Simulation summary

## ordered Cd0.25Zn0.75S0.5Se0.5 in Cmm2, orthorhombic
DFT-PBE results
volume of the unit cell (16 atoms): 370.7 Å³
volume per atom: 23.17 Å³

## CrV3O6 in P1, triclinic
r2SCAN+U results
unit cell volume: 100.4 Å³
number of atoms in the cell: 10

## Ni5Ge3 in Cmmm, orthorhombic
DFT-PBEsol results
unit-cell volume: 186.6 Å³
number of formula units Z: 2
volume per atom: 11.66 Å³

## MoVSe4 in P-6m2, hexagonal
rev-vdW-DF2 results
conventional cell volume (Z = 1): 121.5 Å³

## MgHfH3 in Cmcm, orthorhombic
PET-OMAD-S (machine-learned potential) results
unit cell volume: 198.8 Å³
number of formula units Z: 4

## NaSnP in R3m
r2SCAN+rVV10 results
unit cell volume (hexagonal axes, 9 atoms): 229.7 Å³

## Mo8CrW in P-1, triclinic
PET-OMat-S (machine-learned potential) results
volume of the conventional unit cell (10 atoms): 154.5 Å³
volume per atom: 15.45 Å³

## Mo3Al4 in I4/mmm, tetragonal
DFT-PBEsol results
cell volume (14 atoms): 210.7 Å³

## C10H10Cl2CdN6O2 in P-1, triclinic
r2SCAN+D3(BJ) results
unit cell volume (Z = 1): 328.9 Å³

## ZnPo in F-43m
hybrid DFT (HSE06) results
unit cell volume (Z = 4): 256.8 Å³

## Hf2TiS5Se in Cm
rVV10 results
unit-cell volume (Z = 2): 400.5 Å³
volume per atom: 22.25 Å³

## perovskite samarium scandate
DFT (r2SCAN) results
unit cell volume: 253.6 Å³
number of atoms in the cell: 20
volume per atom: 12.68 Å³

## C4H20Cl6Ir2O6 in P-1, triclinic
rVV10 results
cell volume: 421.5 Å³
number of formula units Z: 1

## TlBa2TaO6 in I4/m, tetragonal
r2SCAN+rVV10 results
cell volume V (Z = 2): 295.8 Å³

## half-Heusler TiPtGe in F-43m, cubic
r2SCAN+rVV10 results
conventional cell volume (Z = 4): 208.6 Å³

## SrCuScS3 in Cmcm, orthorhombic
hybrid DFT (HSE06) results
cell volume (Z = 4): 482.2 Å³
volume per atom: 20.09 Å³

## Sc4Ni2GaGe4 in C2/m, monoclinic
DFT (r2SCAN) results
unit cell volume (Z = 2): 367.6 Å³

## MgMn(HF2)2F2 in P4/mnc, tetragonal
PBE0 results
volume of the unit cell: 243.4 Å³
number of formula units Z: 2

## Hf2MgN in Cmcm
DFT-PBEsol results
cell volume V (Z = 4): 263.9 Å³

## CsLiSnCl6 in P312, trigonal
hybrid DFT (HSE06) results
volume of the unit cell (9 atoms): 294.5 Å³

## ordered Sc0.5Al0.5N in C2/m, monoclinic
DFT-PBE results
unit cell volume (16 atoms): 161.7 Å³
volume per atom: 10.11 Å³

## Ca2LaAg2Ge2 in R-3m, rhombohedral
DFT-PBEsol results
unit cell volume (hexagonal axes, Z = 3): 498.0 Å³
volume per atom: 23.71 Å³

## Ca2AuP in R3m
r2SCAN+rVV10 results
unit-cell volume (hexagonal axes): 318.0 Å³
number of formula units Z: 3

## MgMnTe2 in R3m, rhombohedral
DFT-PBEsol results
remark: not the ground state
unit-cell volume (hexagonal axes, Z = 3): 387.5 Å³

## cotunnite-type calcium fluoride
MS1 results
unit cell volume (12 atoms): 153.1 Å³

## Sr2GeO4 (strontium orthogermanate) in Fddd, orthorhombic
DFT-PBEsol results
unit-cell volume (56 atoms): 886.9 Å³

## Hf3W2 in R-3m, rhombohedral
DFT (r2SCAN) results
cell volume (hexagonal axes): 290.3 Å³
number of formula units Z: 3

## TaNb3O6 in R-3
DFT (r2SCAN) results
cell volume (hexagonal axes): 820.2 Å³
number of formula units Z: 6
volume per atom: 13.67 Å³

## zinc-blende ZnTe
SevenNet-l3i5 (machine-learned potential) results
unit cell volume: 236.7 Å³
number of atoms in the cell: 8

## PbZrO3 (lead zirconate) in P4mm, tetragonal
r2SCAN+rVV10 results
unit cell volume (5 atoms): 72.36 Å³

## Ge3S5Se in P3m1, trigonal
PBE+D3(BJ) results
unit cell volume (Z = 1): 178.4 Å³
volume per atom: 19.83 Å³

## BaCoIrO6 in P312
hybrid DFT (HSE06) results
conventional cell volume: 125.5 Å³
number of atoms in the cell: 9